CoFeBaO6 (P312), under 1.5 GPa pressure by PBEsol → G_Hill 40.89 GPa, VRH-averaged elastic modulus E 109.3 GPa, elastic stiffness constant C11 202.1 GPa, elastic stiffness constant C12 98.72 GPa, elastic stiffness constant C13 72.89 GPa, elastic stiffness constant C33 136.7 GPa
CaB2O4 (calcium metaborate) (Cccm) by r2SCAN → G_Hill 76.45 GPa, VRH-averaged elastic modulus E 188.6 GPa, VRH Poisson's ratio 0.234, vL (polycrystal) 8.443 km s⁻¹, S-wave velocity of the polycrystalline material 4.977 km s⁻¹
ScLaGeN2O2 (P3m1) by MACE-MPA-0 (machine-learned potential) (remark: doubtful: the cell is unstable against strain in DFT) → G_Hill 25.27 GPa, VRH-averaged elastic modulus E 70.83 GPa, elastic stiffness constant C11 162.5 GPa, elastic stiffness constant C12 90.02 GPa, elastic stiffness constant C13 82.34 GPa, elastic stiffness constant C33 264.6 GPa
Sr2BaO3 (C2/c) by MACE-MPA-0 (machine-learned potential) → G_Hill 47.31 GPa, VRH-averaged elastic modulus E 117.9 GPa, highest Gamma-point phonon wavenumber of the calculated cell 391.9 cm^-1, relative energy E_rel (reference: Immm ordering) -0.605 meV per atom, VRH Poisson's ratio 0.246, vL (polycrystal) 5.165 km s⁻¹
Cd2Mn2SeTe3 (P3m1) by PET-OMat-S (machine-learned potential) (remark: not the ground state) → G_Hill 12.84 GPa, VRH-averaged elastic modulus E 34.60 GPa, elastic stiffness constant C11 56.85 GPa, elastic stiffness constant C12 33.03 GPa, elastic stiffness constant C13 23.53 GPa, elastic stiffness constant C33 65.74 GPa
NiZnScMg (F-43m) by PET-OMat-S (machine-learned potential) → G_Hill 31.87 GPa, VRH-averaged elastic modulus E 84.55 GPa, elastic stiffness constant C11 104.8 GPa, elastic stiffness constant C12 69.42 GPa, elastic stiffness constant C44 47.28 GPa, VRH Poisson's ratio 0.327
WZrTa2C2 (P3m1) by MACE-MPA-0 (machine-learned potential) → G_Hill 78.09 GPa, VRH-averaged elastic modulus E 208.6 GPa, elastic stiffness constant C11 366.3 GPa, elastic stiffness constant C12 133.3 GPa, elastic stiffness constant C13 134.4 GPa, elastic stiffness constant C33 369.4 GPa
Pt2Fe2NiSi2 (Cm) by SevenNet-0 (machine-learned potential) → G_Hill 43.30 GPa, VRH-averaged elastic modulus E 120.8 GPa, highest Gamma-point phonon wavenumber of the calculated cell 324.5 cm^-1, VRH Poisson's ratio 0.394, vL (polycrystal) 4.661 km s⁻¹, S-wave velocity of the polycrystalline material 1.948 km s⁻¹
PdCo3Ti4 (R-3m) by EAM (force field) → G_Hill 25.07 GPa, VRH-averaged elastic modulus E 70.78 GPa, elastic stiffness constant C11 212.8 GPa, elastic stiffness constant C12 107.5 GPa, elastic stiffness constant C13 80.52 GPa, elastic stiffness constant C33 239.2 GPa
Hg9ZnMg2S6Te6 (Cm) by PET-OMAD-S (machine-learned potential) → G_Hill 13.34 GPa, VRH-averaged elastic modulus E 36.50 GPa, VRH Poisson's ratio 0.368, vL (polycrystal) 3.047 km s⁻¹, S-wave velocity of the polycrystalline material 1.392 km s⁻¹, elastic Debye temperature θD 152.2 K
Zn4S2SeTe (P3m1) by BEEF-vdW → G_Hill 25.82 GPa, VRH-averaged elastic modulus E 66.70 GPa, elastic stiffness constant C11 89.44 GPa, elastic stiffness constant C12 38.54 GPa, elastic stiffness constant C13 29.13 GPa
Y3ScPt4 (P4/mmm) by PET-OMat-S (machine-learned potential) → G_Hill 40.71 GPa, VRH-averaged elastic modulus E 109.2 GPa, elastic stiffness constant C11 173.3 GPa, elastic stiffness constant C12 85.11 GPa, elastic stiffness constant C13 84.71 GPa, elastic stiffness constant C33 180.3 GPa
BaMnO3 (barium manganite) (P-3m1) by SevenNet-0 (machine-learned potential) (remark: not the ground state) → G_Hill 27.83 GPa, VRH-averaged elastic modulus E 76.62 GPa, elastic stiffness constant C11 165.5 GPa, elastic stiffness constant C12 92.23 GPa, elastic stiffness constant C13 52.63 GPa, elastic stiffness constant C33 207.5 GPa
Zn2HgCdS4 (Aem2) by PET-OMAD-S (machine-learned potential) → G_Hill 24.22 GPa, VRH-averaged elastic modulus E 64.86 GPa, highest Gamma-point phonon wavenumber of the calculated cell 317.5 cm^-1, relative energy E_rel (reference: I-4 ordering) 3.697 meV per atom, VRH Poisson's ratio 0.339, vL (polycrystal) 4.279 km s⁻¹
Pd2LaCaAs2 (P-3m1) by PET-OMat-S (machine-learned potential) → G_Hill 26.93 GPa, VRH-averaged elastic modulus E 72.16 GPa, elastic stiffness constant C11 144.2 GPa, elastic stiffness constant C12 94.23 GPa, elastic stiffness constant C13 42.86 GPa, elastic stiffness constant C33 82.71 GPa
ordered Cd0.25Zn0.75O (R3m) by Hartree-Fock → G_Hill 44.73 GPa, VRH-averaged elastic modulus E 120.8 GPa, elastic stiffness constant C11 208.6 GPa, elastic stiffness constant C12 96.11 GPa, elastic stiffness constant C13 85.53 GPa